Simulation summary

compound; symmetry; theory; total magnetic moment per atom [μB per atom]
Sr2C2S; P4/nmm; r²SCAN; 0.00
BaNiO3-type BaTiSe₃; -; GGA-PBE; 0.00